First-principles data

r2SCAN+rVV10 with HSE06 band edges gives a film of Pd(110) on AgInTe₂(110) (remark: this method failed a lab check: a barrier's change between two metals on one substrate) an electron injection barrier of 0.229 eV and a hole injection barrier of 0.568 eV.
r2SCAN+rVV10 with HSE06 band edges gives a film of HoS(100) on SrBi₂Ta₂O₉(100) (remark: this method failed a lab check: a barrier's change between two metals on one substrate; 4f levels left out) an electron injection barrier of 1.23 eV and a hole injection barrier of 2.51 eV.
r2SCAN with HSE06 band edges gives a HfSn/InAlAs₂(001) stack (remark: this method failed its lab check) an electron injection barrier of 0.46 eV and a hole injection barrier of 0.90 eV.
r2SCAN+rVV10 with HSE06 band edges predicts that P63/mmc Hf(0001) on R-3c Ga2O3(0001) (remark: this method failed a lab check: a barrier's change between two metals on one substrate) has an electron injection barrier of 0.210 eV and a hole injection barrier of 4.42 eV.
r2SCAN+rVV10 with HSE06 band edges predicts that a film of LaCu₂(10-10) on AlF₃(10-14) (remark: this method failed a lab check: a barrier's change between two metals on one substrate) has an electron injection barrier of 3.24 eV and a hole injection barrier of 7.50 eV.
r2SCAN with HSE06 band edges gives LaS on GaN(0001) (remark: this method failed its lab check) an electron injection barrier of 0.06 eV and a hole injection barrier of 3.10 eV.
r2SCAN+rVV10 with HSE06 band edges predicts that Pm-3m HoTl(110) on Pn-3m Cu2O(110) (remark: this method failed a lab check: a barrier's change between two metals on one substrate; 4f levels left out) has an electron injection barrier of 0.774 eV and a hole injection barrier of 1.18 eV.
r2SCAN+rVV10 with HSE06 band edges gives a film of cubic TaN(100) on AgInTe₂(110), lattice match 2 (remark: this method failed a lab check: a barrier's change between two metals on one substrate) an electron injection barrier of 0.198 eV and a hole injection barrier of 0.599 eV.